Calculated properties

formula & space group & functional & result \\
\hline
H1 K1 O3 Se1 & P$\bar{1}$ & r2SCAN & conventional cell volume 170.9 Å³; number of atoms in the cell 12; volume per atom 14.24 Å³ \\
Ru2 Si1 Ti1 & P4/mmm & r2SCAN & conventional cell volume (4 atoms) 52.96 Å³ \\
YAB (YAl$_{3}$B$_{4}$O$_{12}$) & - & r2SCAN & conventional cell volume (hexagonal axes, Z = 3) 539.0 Å³ \\
AuInSn & Ima2 & r2SCAN & conventional cell volume (Z = 4) 274.3 Å³ \\
Ir1 Ni4 Pt1 Ru2 Si4 & I4mm & rev-vdW-DF2 & conventional cell volume 297.9 Å³; number of formula units Z 2 \\
chalcopyrite CdGeAs$_{2}$ & - & r²SCAN+SOC & conventional cell volume (16 atoms) 404.0 Å³ \\
V6MoAl & Pm-3 & r2SCAN & conventional cell volume 110.3 Å³; number of formula units Z 1; volume per atom 13.79 Å³ \\
Al2 Ga1 In1 P4 & P$\bar{4}$2m & HSE06 & conventional cell volume 173.0 Å³; number of atoms in the cell 8 \\
NbPt2 & Immm & vdW-DF-cx & conventional cell volume 93.83 Å³; number of formula units Z 2 \\
Ca6 Cd3 Ga2 Mg1 & I4mm & HSE06 & conventional cell volume 666.8 Å³; number of atoms in the cell 24; volume per atom 27.79 Å³ \\
Br2 F2 Sn1 & P4/mmm & rev-vdW-DF2 & conventional cell volume (5 atoms) 150.9 Å³ \\
FeNi2 & P-6m2 & PBE & conventional cell volume (Z = 2) 66.92 Å³; volume per atom 11.15 Å³ \\
K3Li2Be6F17 & R3 & r²SCAN+rVV10 & conventional cell volume (hexagonal axes, Z = 3) 987.0 Å³ \\
Ba2 Ge1 Sn5 & Amm2 & PET-OMAD-S (machine-learned potential) & conventional cell volume 475.8 Å³; number of formula units Z 2 \\
As4 P2 Pt4 Tl1 & C2/c & r2SCAN & conventional cell volume (Z = 4) 825.4 Å³ \\
Mg1 S2 Sn1 & I$\bar{4}$2d & PBEsol & conventional cell volume (16 atoms) 435.4 Å³; volume per atom 27.21 Å³ \\
Bi2 In1 O6 Sc1 & R3 & LDA & conventional cell volume (hexagonal axes) 410.5 Å³; number of atoms in the cell 30 \\
Hg5 S2 Te4 Zn1 & P3m1 & AM05 & conventional cell volume (Z = 1) 358.3 Å³; volume per atom 29.86 Å³ \\
Al2 Ba1 Ga2 Pb1 Se8 & P422 & MS0 & conventional cell volume 394.9 Å³; number of formula units Z 1 \\
FrRaP & Pnma & r²SCAN+rVV10 & conventional cell volume 493.8 Å³; number of formula units Z 4 \\
cubic perovskite RbZnF$_{3}$ & Pm$\bar{3}$m & r2SCAN & conventional cell volume (Z = 1) 69.30 Å³; volume per atom 13.86 Å³ \\
Cu3 S4 Ta1 & P$\bar{4}$3m & r2SCAN & conventional cell volume 149.2 Å³; number of formula units Z 1; volume per atom 18.65 Å³ \\
Ag1 Au3 In3 Sb2 & C222$_{1}$ & r2SCAN & conventional cell volume (Z = 4) 864.9 Å³ \\
SnSe & F-43m & TM & conventional cell volume 296.5 Å³; number of formula units Z 4 \\